Compound; Space group; Method; Remark; Result
trigonal Ti2C; P-3m1, no. 164; MACE-MPA-0 (machine-learned potential); -; unit cell volume (3 atoms) 39.78 Å³
monoclinic NaCu3Ru2S6; C2/m, no. 12; DFT (PBE); -; unit cell volume (24 atoms) 481.1 Å³
RbCu2TaTe4; Pma2; DFT (r2SCAN); -; unit cell volume (Z = 2) 558.9 Å³
monoclinic PdNiTe4; P2/m, no. 10; PET-OMat-S (machine-learned potential); -; unit cell volume (Z = 1) 144.7 Å³
trigonal MgCuS2; P3m1, no. 156; DFT (PBEsol); -; unit cell volume (Z = 1) 78.60 Å³
orthorhombic VRuIrPt; Pmmm, no. 47; DFT (r2SCAN); -; unit cell volume (Z = 1) 55.50 Å³
tetragonal BaCaW2O8; I-4, no. 82; DFT (PBEsol); -; "unit cell volume 351.8 Å³; number of formula units Z 2"
orthorhombic ZrRuP; Pnma, no. 62; PET-OMat-S (machine-learned potential); -; unit cell volume (12 atoms) 184.6 Å³
tetragonal Sc4HfRu; P4/mmm, no. 123; hybrid DFT (HSE06); -; "unit cell volume 132.5 Å³; number of atoms in the cell 6; volume per atom 22.09 Å³"
tetragonal HfRu2Ti; P4/mmm, no. 123; DFT (PBEsol); -; "unit cell volume 61.50 Å³; number of formula units Z 1"
rhombohedral Al2PSb; R3m, no. 160; DFT (PBEsol); -; "unit cell volume (hexagonal axes) 589.4 Å³; number of formula units Z 6"
orthorhombic CrFeP; Pnma, no. 62; DFT (PBE); -; unit cell volume (12 atoms) 135.6 Å³
tetragonal MgAs2; I4_122, no. 98; DFT (r2SCAN); -; unit cell volume (Z = 4) 289.6 Å³
tetragonal ScFeNiGe2; I-4m2, no. 119; DFT (r2SCAN); -; unit cell volume (Z = 2) 152.8 Å³
Ga3PAs2; Imm2; r2SCAN+D3(BJ); -; "unit cell volume (Z = 2) 261.4 Å³; volume per atom 21.78 Å³"
trigonal VSn2Se6; P-31m, no. 162; BEEF-vdW; "not the ground state; doubtful"; "unit cell volume 237.8 Å³; number of formula units Z 1"